| compound | symmetry | system | functional | r2SCAN molecular adsorption energy of N2 [eV] |
|---|---|---|---|---|
| CaRuAl | Imma | (101) surface | r²SCAN | -1.07 |